formula & symmetry & functional & remark & result \\
\hline
Fe1 Na2 Ni2 O6 & C2/m, #12 & r²SCAN+U shifted to the HSE06 gap & - & calculated offset of the absorption onset above the band gap 0.05 eV; E_onset (direct absorption, α = 10/μm) 2.79 eV; α_dir(589 nm) 0.00 per μm; ideal solar cell efficiency for a 0.5 μm thick absorber with direct absorption only 13.7 % \\
Bi1 In2 O8 Sb1 & Cmmm, #65 & r²SCAN shifted to the HSE06 gap & - & calculated offset of the absorption onset above the band gap 0.66 eV; E_onset (direct absorption, α = 10/μm) 3.09 eV; α_dir(589 nm) 2.0 per μm; ideal solar cell efficiency for a 0.5 μm thick absorber with direct absorption only 14.5 % \\
I2 S2 Ti1 & C2/m, #12 & r²SCAN+rVV10 shifted to the HSE06 gap & - & calculated offset of the absorption onset above the band gap 0.11 eV; E_onset (direct absorption, α = 10/μm) 1.79 eV; α_dir(589 nm) 9.2 per μm; ideal solar cell efficiency for a 0.5 μm thick absorber with direct absorption only 26.3 % \\
Cs3 Na1 Np2 Se6 & C2/m, #12 & r²SCAN+rVV10 shifted to the HSE06 gap & - & calculated offset of the absorption onset above the band gap 0.10 eV; E_onset (direct absorption, α = 10/μm) 2.92 eV; α_dir(589 nm) 0.00 per μm; ideal solar cell efficiency for a 0.5 μm thick absorber with direct absorption only 14.1 % \\
wurtzite CdO & - & r²SCAN shifted to the HSE06 gap & - & calculated offset of the absorption onset above the band gap 0.00 eV; E_onset (direct absorption, α = 10/μm) 1.66 eV; α_dir(589 nm) 13 per μm; ideal solar cell efficiency for a 0.5 μm thick absorber with direct absorption only 33.0 % \\
Cd3TeS2 & Fdd2 & r²SCAN+rVV10 shifted to the HSE06 gap & - & calculated offset of the absorption onset above the band gap 0.10 eV; E_onset (direct absorption, α = 10/μm) 3.15 eV; α_dir(589 nm) 4.2 per μm; ideal solar cell efficiency for a 0.5 μm thick absorber with direct absorption only 26.1 % \\
K3DySc2Te6 & C2/m & r²SCAN+rVV10 shifted to the HSE06 gap & 4f levels left out & calculated offset of the absorption onset above the band gap 0.74 eV; E_onset (direct absorption, α = 10/μm) 2.54 eV; α_dir(589 nm) 0.00 per μm; ideal solar cell efficiency for a 0.5 μm thick absorber with direct absorption only 9.0 % \\
K2Ta3Cl9 & C2/m & r²SCAN+rVV10 shifted to the HSE06 gap & - & calculated offset of the absorption onset above the band gap 0.10 eV; E_onset (direct absorption, α = 10/μm) 2.02 eV; α_dir(589 nm) 44 per μm; ideal solar cell efficiency for a 0.5 μm thick absorber with direct absorption only 12.6 % \\
Au1 C2 N7 Sr6 & P21212, #18 & r²SCAN shifted to the HSE06 gap & - & calculated offset of the absorption onset above the band gap 0.61 eV; E_onset (direct absorption, α = 10/μm) 2.58 eV; α_dir(589 nm) 0.78 per μm; ideal solar cell efficiency for a 0.5 μm thick absorber with direct absorption only 15.1 % \\
Bi2CrPaO6 & P1 & r²SCAN+U shifted to the HSE06 gap & - & calculated offset of the absorption onset above the band gap 0.18 eV; E_onset (direct absorption, α = 10/μm) 2.74 eV; α_dir(589 nm) 0.00 per μm; ideal solar cell efficiency for a 0.5 μm thick absorber with direct absorption only 15.9 % \\
Cu3 O16 P4 Sn1 & Pm, #6 & r²SCAN shifted to the HSE06 gap & - & calculated offset of the absorption onset above the band gap 0.10 eV; E_onset (direct absorption, α = 10/μm) 1.55 eV; ideal solar cell efficiency for a 0.5 μm thick absorber with direct absorption only 28.8 % \\
Fe2 K2 Np1 O6 & Cm, #8 & r²SCAN+U shifted to the HSE06 gap & - & calculated offset of the absorption onset above the band gap 0.03 eV; E_onset (direct absorption, α = 10/μm) 2.28 eV; α_dir(589 nm) 3.2 per μm; ideal solar cell efficiency for a 0.5 μm thick absorber with direct absorption only 20.2 % \\
Rh3 S2 Sn1 Tl1 & R-3m, #166 & r²SCAN shifted to the HSE06 gap & - & calculated offset of the absorption onset above the band gap 0.09 eV; E_onset (direct absorption, α = 10/μm) 0.75 eV; α_dir(589 nm) 64 per μm; ideal solar cell efficiency for a 0.5 μm thick absorber with direct absorption only 8.3 % \\
Mn1 Ni1 O9 P2 Zn1 & Pnma, #62 & r²SCAN+U shifted to the HSE06 gap & - & calculated offset of the absorption onset above the band gap 0.91 eV; E_onset (direct absorption, α = 10/μm) 4.48 eV; α_dir(589 nm) 0.00 per μm; ideal solar cell efficiency for a 0.5 μm thick absorber with direct absorption only 2.0 % \\
P1 Pt1 Te1 & Pbcn, #60 & r²SCAN+rVV10 shifted to the HSE06 gap & - & calculated offset of the absorption onset above the band gap 0.29 eV; E_onset (direct absorption, α = 10/μm) 2.27 eV; α_dir(589 nm) 1.8 per μm; ideal solar cell efficiency for a 0.5 μm thick absorber with direct absorption only 18.8 % \\
BaCdSbF & P4/nmm & r²SCAN+rVV10 shifted to the HSE06 gap & - & calculated offset of the absorption onset above the band gap 1.42 eV; E_onset (direct absorption, α = 10/μm) 2.67 eV; α_dir(589 nm) 0.29 per μm; ideal solar cell efficiency for a 0.5 μm thick absorber with direct absorption only 5.7 % \\
Ca1 K2 Sb2 Yb1 & P-4m2, #115 & r²SCAN+rVV10 shifted to the HSE06 gap & - & calculated offset of the absorption onset above the band gap 0.08 eV; E_onset (direct absorption, α = 10/μm) 2.66 eV; α_dir(589 nm) 7.3 per μm; ideal solar cell efficiency for a 0.5 μm thick absorber with direct absorption only 23.7 % \\
S3 Se1 V1 Y1 & P-1, #2 & r²SCAN+rVV10 shifted to the HSE06 gap & - & calculated offset of the absorption onset above the band gap 0.28 eV; E_onset (direct absorption, α = 10/μm) 2.42 eV; α_dir(589 nm) 0.93 per μm; ideal solar cell efficiency for a 0.5 μm thick absorber with direct absorption only 17.8 % \\
Ag1 Bi1 O6 Y2 & R3, #146 & r²SCAN shifted to the HSE06 gap & - & calculated offset of the absorption onset above the band gap 0.18 eV; E_onset (direct absorption, α = 10/μm) 3.16 eV; α_dir(589 nm) 0.00 per μm; ideal solar cell efficiency for a 0.5 μm thick absorber with direct absorption only 14.9 % \\
Br4 Ce1 F2 K2 & C2/m, #12 & r²SCAN+rVV10 shifted to the HSE06 gap & - & calculated offset of the absorption onset above the band gap 0.23 eV; E_onset (direct absorption, α = 10/μm) 2.91 eV; α_dir(589 nm) 0.00 per μm; ideal solar cell efficiency for a 0.5 μm thick absorber with direct absorption only 12.3 % \\
Ca1 Ce1 Rb2 S4 & P2/m, #10 & r²SCAN+rVV10 shifted to the HSE06 gap & - & calculated offset of the absorption onset above the band gap 0.43 eV; E_onset (direct absorption, α = 10/μm) 3.03 eV; α_dir(589 nm) 0.00 per μm; ideal solar cell efficiency for a 0.5 μm thick absorber with direct absorption only 9.8 % \\
Bi3 Te6 Y1 & P21/m, #11 & r²SCAN shifted to the HSE06 gap + SOC & - & calculated offset of the absorption onset above the band gap 0.19 eV; E_onset (direct absorption, α = 10/μm) 1.07 eV; α_dir(589 nm) 49 per μm; ideal solar cell efficiency for a 0.5 μm thick absorber with direct absorption only 2.6 % \\
La1 S3 Sb1 & Pnma, #62 & r²SCAN shifted to the HSE06 gap & - & calculated offset of the absorption onset above the band gap 0.23 eV; E_onset (direct absorption, α = 10/μm) 2.62 eV; α_dir(589 nm) 2.7 per μm; ideal solar cell efficiency for a 0.5 μm thick absorber with direct absorption only 22.4 % \\
Al2 Te6 Zn3 & R3, #146 & r²SCAN+rVV10 shifted to the HSE06 gap & - & calculated offset of the absorption onset above the band gap 0.07 eV; E_onset (direct absorption, α = 10/μm) 3.22 eV; α_dir(589 nm) 0.00 per μm; ideal solar cell efficiency for a 0.5 μm thick absorber with direct absorption only 10.4 % \\
Bi2 Fe1 O6 Ti1 & P1, #1 & r²SCAN+U shifted to the HSE06 gap & - & calculated offset of the absorption onset above the band gap 0.28 eV; E_onset (direct absorption, α = 10/μm) 3.65 eV; α_dir(589 nm) 0.00 per μm; ideal solar cell efficiency for a 0.5 μm thick absorber with direct absorption only 10.2 % \\
F7 In3 Np1 & Cm, #8 & r²SCAN shifted to the HSE06 gap & - & calculated offset of the absorption onset above the band gap 0.05 eV; E_onset (direct absorption, α = 10/μm) 4.34 eV; α_dir(589 nm) 0.00 per μm; ideal solar cell efficiency for a 0.5 μm thick absorber with direct absorption only 8.7 % \\
Cu2 O2 Tl1 & Imma, #74 & r²SCAN shifted to the HSE06 gap & - & calculated offset of the absorption onset above the band gap 0.36 eV; E_onset (direct absorption, α = 10/μm) 2.61 eV; α_dir(589 nm) 0.00 per μm; ideal solar cell efficiency for a 0.5 μm thick absorber with direct absorption only 11.2 % \\
At1 Cl1 Ga1 & C2/m, #12 & r²SCAN shifted to the HSE06 gap + SOC & - & calculated offset of the absorption onset above the band gap 0.00 eV; E_onset (direct absorption, α = 10/μm) 2.69 eV; α_dir(589 nm) 0.00 per μm; ideal solar cell efficiency for a 0.5 μm thick absorber with direct absorption only 19.4 % \\
F1 O3 V2 & Amm2, #38 & r²SCAN+U shifted to the HSE06 gap & - & calculated offset of the absorption onset above the band gap 0.10 eV; E_onset (direct absorption, α = 10/μm) 2.24 eV; α_dir(589 nm) 0.43 per μm; ideal solar cell efficiency for a 0.5 μm thick absorber with direct absorption only 19.3 % \\
Ag(O2)F & Cmcm & r²SCAN+rVV10 shifted to the HSE06 gap & - & calculated offset of the absorption onset above the band gap 0.06 eV; E_onset (direct absorption, α = 10/μm) 2.42 eV; α_dir(589 nm) 0.00 per μm; ideal solar cell efficiency for a 0.5 μm thick absorber with direct absorption only 14.6 % \\
Cr2 La1 O8 Pr1 & I-4m2, #119 & r²SCAN+U shifted to the HSE06 gap & 4f levels left out & calculated offset of the absorption onset above the band gap 0.14 eV; E_onset (direct absorption, α = 10/μm) 4.22 eV; α_dir(589 nm) 0.00 per μm; ideal solar cell efficiency for a 0.5 μm thick absorber with direct absorption only 7.6 % \\
C24H30Fe4O14 & P-1, #2 & r²SCAN+rVV10 shifted to the HSE06 gap & - & calculated offset of the absorption onset above the band gap 0.00 eV; E_onset (direct absorption, α = 10/μm) 1.62 eV; ideal solar cell efficiency for a 0.5 μm thick absorber with direct absorption only 21.6 % \\